[DFT-r2SCAN] Zr3Te (space group I-4), (110) surface, ending in Zr over Zr and Zr: surface energy = 1.31 J/m²
[DFT-r2SCAN] orthorhombic Ca₄Bi₆O₁₃ (space group Amm2, No. 38): stiffness matrix element C11 = 137 GPa, stiffness matrix element C12 = 36.0 GPa, stiffness matrix element C13 = 50.9 GPa, stiffness matrix element C22 = 88.7 GPa, stiffness matrix element C23 = 33.2 GPa, stiffness matrix element C33 = 131 GPa
[r2SCAN+SOC] tetragonal Ac₂Mn₂O₃Se₂ (space group I4/mmm, No. 139): MAE density = 0.10 MJ/m³, MCA energy = 0.054 meV per magnetic atom
[HSE06+D3] Au2SiS3 (space group Cmc21): volume = 23.3 Å3/atom
[vdW-DF3-opt1] tetragonal Ca₃Ga₂O₆ (space group I4/mmm, No. 139): lowest optical phonon frequency at Γ (imaginary shown as negative) = 69.59 cm^-1
[WC] orthorhombic Zr₄RhCu (space group Cmmm, No. 65): density of states within about 0.4 eV of the Fermi energy = 0.692 states/eV per atom
[r2SCAN+U] trigonal FeAlTeO₆ (space group P3̄1c, No. 163), at 600 K: wavenumber below which modes carry 50% of the heat in a polycrystal with 100 nm grains = 118 cm^-1, wavenumber below which modes carry 90% of the heat in a polycrystal with 100 nm grains = 333 cm^-1
[DFT-HSE06] monoclinic Ge₂SiAs₃ (space group C2/m, No. 12): calculated 1L band gap = 2.12 eV
[DFT-r2SCAN] MnRhPdAl (space group I-4m2): stiffness matrix element C11 = 268 GPa, stiffness matrix element C12 = 107 GPa, stiffness matrix element C13 = 157 GPa, stiffness matrix element C33 = 225 GPa, stiffness matrix element C44 = 107 GPa, stiffness matrix element C66 = 87.6 GPa
[DFT-HSE06] GaN, Ge-P pair (Ge_Ga–P_N): Eb for (Ge_Ga-P_N) (q = +1) from Ge_Ga (q = +1) + P_N (q = 0) (isolated defects minus complex) = 0.14 eV
[DFT-r2SCAN] Ta2RuPd6 (space group C2/m): zz component of the Ta electric-field-gradient tensor in its principal axis system = 2.76 ×10²¹ V/m², quadrupole asymmetry parameter for tantalum = 0.63, unsigned quadrupole coupling constant (QCC) of Ta = 212 MHz, highest nuclear quadrupole resonance frequency of tantalum = 43.5 MHz, zz component of the Ru electric-field-gradient tensor in its principal axis system = -7.90 ×10²¹ V/m², quadrupole asymmetry parameter for ruthenium = 0.16
[r2SCAN+rVV10] rhombohedral NiPtTe₂ (space group R3m, No. 160): unscreened Drude plasma frequency ħω_p = 5.65 eV, lowest bare plasma energy over all polarisations = 4.46 eV, lowest plasmon frequency = 18.30 eV, −Re(ε)/Im(ε) at a wavelength of 633 nm = 0.64, solar energy absorption of an opaque layer = 37 %, luminous transmittance of a 10 nm thick film = 32 %
[DD-PBE0] monoclinic C₂F₃N (space group P2₁/c, No. 14), at 1.5 GPa: calculated min. direct gap = 11.94 eV
[DFT-r2SCAN] hexagonal TiCuAl (space group P6̄2m, No. 189): N_3d(EF) of Ti in states/(eV·Ti atom) = 1.50, N_3d(EF) of Cu in states/(eV·Cu atom) = 0.18, N_3p(EF) of Al in states/(eV·Al atom) = 0.18
[r2SCAN with HSE06 band edges] orthorhombic ScVO₄ (space group Cmcm, No. 63), missing vanadium atom (Va_V), in the growth that favours it most (remark: further charges may be stable): formation energy at the VBM for charge state +2 = 2.43 eV, formation energy at the VBM for charge state +1 = 4.16 eV, formation energy at the VBM for charge state 0 = 5.95 eV, formation energy at the VBM for charge state -1 = 8.51 eV, formation energy at the VBM for charge state -2 = 11.32 eV
[DFT-r2SCAN] rhombohedral KMgZnBO₃Br₂ (space group R3, No. 146) (remark: without LO-TO splitting): highest-frequency Γ mode without LO–TO splitting = 1267 cm^-1
[DFT-r2SCAN] Sc2Mg3Ag3 (space group R3m): shear modulus G = 27.6 GPa, Young's modulus (Y) = 73.0 GPa, negative ratio of transverse to axial strain = 0.32, density = 5.16 g cm⁻³, bulk modulus = 68.9 GPa, universal anisotropy index A^U = 2.2
[vdW-DF3-opt2] rhombohedral CaAl₂As₂ (space group R3̄m, No. 166) (remark: doubtful: the gap is so narrow that the bands may be inverted): electron effective mass m* = 0.34 m_e
[DFT-HSE06] cubic ZnMnF₆ (space group Fm3̄m, No. 225): net magnetization = 0.00 Bohr magnetons per atom; vs experiment: ZnMnF6 (LiSbF6 type, R-3): saturation moment per atom 0.359 μB (4.2 K, magnetization vs 1/H)
[optB86b-vdW] tetragonal TaMo₃ (space group P4/mmm, No. 123): ΔHf = -0.12 eV per atom
[DFT-HSE06] ferroelectric orthorhombic HfO₂, La-Sr pair (La_Hf–Sr_Hf) (remark: the host may rearrange around La_Hf–Sr_Hf(0)): (0/−1) charge transition level above the VBM = 0.94 eV, (0/−1) charge transition level below the CBM = 5.14 eV
[DFT-r2SCAN] orthorhombic RbNa₂PdO₂ (space group Pnnm, No. 58): unsigned quadrupole coupling constant (QCC) of Na = 5.71 MHz, highest nuclear quadrupole resonance frequency of sodium = 2.88 MHz, zz component of the O electric-field-gradient tensor in its principal axis system = -7.51 ×10²¹ V/m², quadrupole asymmetry parameter for oxygen = 0.31, unsigned quadrupole coupling constant (QCC) of O = 4.65 MHz, highest nuclear quadrupole resonance frequency of oxygen = 1.37 MHz
[r2SCAN with HSE06 band edges] orthorhombic HoCuS₂ (space group Pnma, No. 62), Ho self-interstitial (Hoᵢ): emission bandwidth at 300 K for hole capture by a center of charge +2 = 0.34 eV
[DFT-r2SCAN] triclinic Ag₅(BF₄)₂F₄ (space group P1̄, No. 2): B–F nearest-neighbor distance = 1.40 angstrom, Ag–F nearest-neighbor distance = 2.11 angstrom
[r2SCAN shifted to the HSE06 gap] tetragonal Y₂Ti₂O₅S₂ (space group I4/mmm, No. 139): calculated optical absorption onset relative to Eg = 0.84 eV, direct-transition absorption onset at α = 10 × 10⁴ cm⁻¹ = 3.60 eV, 589 nm absorption coefficient due to k-conserving transitions = 0.030 per μm, ideal solar cell efficiency for a 0.5 μm thick absorber with direct absorption only = 5.6 %
[DFT-r2SCAN] cubic MgRuRhSn (space group F4̄3m, No. 216): calculated Eg^SOC = 0.00 eV
[DFT-r2SCAN] cubic MnIrCoPb (space group F4̄3m, No. 216), on the lattice of MnIrCoGe: C12 = 342.1 GPa, C44 = 153.1 GPa, largest atomic spin magnetic moment = 3.540 μB, polycrystalline Poisson's ratio ν (Hill average) = 0.386, longitudinal wave velocity of the polycrystalline aggregate = 5.471 km/s, vt (polycrystal) = 2.355 km/s
[r2SCAN+U] monoclinic Ba₂LaCo₂TaO₈ (space group P2/m, No. 10): Ta–O nearest-neighbor distance = 1.95 angstrom, Co–O nearest-neighbor distance = 2.00 angstrom, La–O nearest-neighbor distance = 2.53 angstrom, Ba–O nearest-neighbor distance = 2.84 angstrom
[r2SCAN+rVV10] rhombohedral MgSb₂SiTe₆ (space group R3̄m, No. 166): net magnetization = 0.00 Bohr magnetons per atom
[DFT-r2SCAN] melt-quenched amorphous Al₀.₅N₀.₅, C in an interstitial position (Cᵢ), mean over sites (remark: the same calculation in HSE06 failed its lab check in oxides; a learned potential made the glass): (+3/+2) charge transition level above the VBM = -0.50 eV, (+2/+1) charge transition level above the VBM = 1.25 eV, (+1/0) charge transition level above the VBM = 1.24 eV, (0/−1) charge transition level above the VBM = 1.68 eV, (−1/−2) charge transition level above the VBM = 2.03 eV, (−2/−3) charge transition level above the VBM = 2.87 eV
[r2SCAN+rVV10] monoclinic Ba₂PdP₂ (space group C2/m, No. 12): ρλ along the worst axis = 140 ×10⁻¹⁶ Ω m²
[DFT-r2SCAN] monoclinic Zr₃Pd₇ (space group C2/m, No. 12): bare plasma frequency ωpl = 2.60 eV, Fermi velocity vF (rms) = 2.83 ×10⁵ m/s, ρλ = 24.4 ×10⁻¹⁶ Ω m², lowest Drude plasma frequency = 1.38 eV, ħω_p (max) = 3.04 eV, ρ0λ along the best axis = 17.0 ×10⁻¹⁶ Ω m²